Simulation summary

With r2SCAN meta-GGA, we obtain for Nb9Pt4Ge in I4/mcm an interband part of Im ε(ω) at a photon energy of 0.5 eV of 107, an interband part of Im ε(ω) at a photon energy of 0.75 eV of 88, an interband part of Im ε(ω) at a photon energy of 1 eV of 61, an interband part of Im ε(ω) at a photon energy of 1.25 eV of 45, an interband part of Im ε(ω) at a photon energy of 1.5 eV of 36 and an interband part of Im ε(ω) at a photon energy of 2 eV of 32.

With r2SCAN meta-GGA, we obtain for Hf2ZrGa in P4/mmm, no. 123 an interband part of Im ε(ω) at a photon energy of 3 eV of 16 and an interband part of Im ε(ω) at a photon energy of 5 eV of 8.5.

With r2SCAN meta-GGA, we obtain for Ti2RhGe2 in C2/m, no. 12 an interband part of Im ε(ω) at a photon energy of 3 eV of 13 and an interband part of Im ε(ω) at a photon energy of 5 eV of 12.

Calculations on La3Sb2Se in Immm, no. 71 with r2SCAN+rVV10 yield an interband part of Im ε(ω) at a photon energy of 3 eV of 9.7 and an interband part of Im ε(ω) at a photon energy of 5 eV of 7.4.

With r2SCAN meta-GGA, we obtain for Nb3Ga2 in P4/mbm, no. 127 an interband part of Im ε(ω) at a photon energy of 3 eV of 18 and an interband part of Im ε(ω) at a photon energy of 5 eV of 10.

Calculations on Cu8ZnIn3 in R3m, no. 160 with r2SCAN meta-GGA yield an interband part of Im ε(ω) at a photon energy of 0.5 eV of 77, an interband part of Im ε(ω) at a photon energy of 0.75 eV of 16, an interband part of Im ε(ω) at a photon energy of 1 eV of 8.1, an interband part of Im ε(ω) at a photon energy of 1.25 eV of 22, an interband part of Im ε(ω) at a photon energy of 1.5 eV of 40 and an interband part of Im ε(ω) at a photon energy of 2 eV of 19.

With r2SCAN meta-GGA, we obtain for TiP-type ZrAs in P6_3/mmc, no. 194 an interband part of Im ε(ω) at a photon energy of 3 eV of 12 and an interband part of Im ε(ω) at a photon energy of 5 eV of 9.5.

Calculations on TiTaPdCu in P4mm, no. 99 with r2SCAN meta-GGA yield an interband part of Im ε(ω) at a photon energy of 0.5 eV of 23, an interband part of Im ε(ω) at a photon energy of 0.75 eV of 22, an interband part of Im ε(ω) at a photon energy of 1 eV of 25, an interband part of Im ε(ω) at a photon energy of 1.25 eV of 26, an interband part of Im ε(ω) at a photon energy of 1.5 eV of 34 and an interband part of Im ε(ω) at a photon energy of 2 eV of 28.